First-principles data

La2CuRhO6 in R-3, rhombohedral by DFT-r2SCAN => conduction-band density-of-states effective mass 9.1 mₑ, electron effective density of states (Nc) at room temperature 6.9e+20 cm⁻³, energy distance to the next-lowest conduction band with the same spin orientation 0.01 eV, spin splitting between the conduction band edges 1.89 eV, effective mass of holes 1.6 mₑ, hole DOS mass mdh 3.2 mₑ
Ca3BN3 in P4/mmm, tetragonal by DFT-r2SCAN => conduction-band density-of-states effective mass 0.42 mₑ, electron effective density of states (Nc) at room temperature 6.7e+18 cm⁻³, CB1–CB2 separation 0.80 eV, effective mass of holes 0.83 mₑ, hole DOS mass mdh 2.9 mₑ, effective density of states in the valence band at room temperature 1.2e+20 cm⁻³
La2Rh3AgAs4 in P-4m2, tetragonal by DFT-r2SCAN (remark: metallic, and in good metals electrons carry most of the heat) => bulk-to-shear modulus ratio 2.74, longitudinal sound velocity 4.68 km s⁻¹, transverse speed of sound 2.32 km s⁻¹, average elastic wave velocity vm 2.60 km s⁻¹, Debye temperature 289 K, κph,min 0.72 W/(m·K)
Li2MgUS4 in P2/m by DFT-r2SCAN => nearest-neighbour Mg–S distance 2.63 Å, nearest-neighbour U–S distance 2.64 Å, nearest-neighbour Li–S distance 2.65 Å
Sr3Cu8Zn3 in Immm, orthorhombic by DFT-r2SCAN => formation energy -0.09 eV atom⁻¹
MgNiSiO4 in Pnma, orthorhombic by r²SCAN+U => nearest-neighbour Si–O distance 1.61 Å, nearest-neighbour Ni–O distance 2.04 Å, nearest-neighbour Mg–O distance 2.07 Å
La3Ni7Si4 in C2/m, monoclinic by DFT-r2SCAN => number of 5d electrons per lanthanum atom in filled states 2.3, centroid of the occupied La 5d PDOS (EF = 0) -2.73 eV, number of 4f electrons per lanthanum atom in filled states 0.2, centroid of the occupied La 4f PDOS (EF = 0) -1.81 eV, number of 3d electrons per nickel atom in filled states 8.9, centroid of the occupied Ni 3d PDOS (EF = 0) -2.07 eV
Mn2F7 in Cmmm, orthorhombic by r²SCAN+U => volume 12.6 Å3/atom
InGaPSb in P3m1, trigonal by DFT-HSE06 => DOS within ~0.2 eV of EF 0.066 states/eV per atom
ScNiZn5 in P4/mmm, tetragonal by DFT-r2SCAN => C11 157 GPa, C12 43.0 GPa, C13 79.8 GPa, C33 131 GPa, C44 62.4 GPa, C66 36.9 GPa
Pnma YCuS2(001)/Fd-3m Si(111) interface by r²SCAN+rVV10 => shortest interatomic distance across the interface 2.21 Å
VMo2CrO6 in R3, at 6 GPa by DFT-PBEsol => lowest zone-center optical phonon frequency (negative if imaginary) 228.3 cm-1
CuPS4 in C2/c, monoclinic by r²SCAN+rVV10 => C11 99.9 GPa, C12 8.6 GPa, C13 24.0 GPa, C22 12.7 GPa, C23 8.7 GPa, C33 19.5 GPa
Pd6In2As in P-62m, hexagonal by DFT-r2SCAN => volume-normalized absorption cross section of a small nanosphere in water (400–700 nm) 19 μm²/μm³, volume-normalized absorption cross section of a small nanosphere in water (700–1350 nm) 6.4 μm²/μm³
Y2CoGe in Amm2, orthorhombic by DFT-r2SCAN => nearest-neighbour Co–Ge distance 2.57 Å, nearest-neighbour Y–Co distance 2.94 Å, nearest-neighbour Y–Ge distance 2.95 Å
AlB2-type MoB2, (11-20) slab, 6.0 Å thick by DFT (LDA) => WF 5.74 eV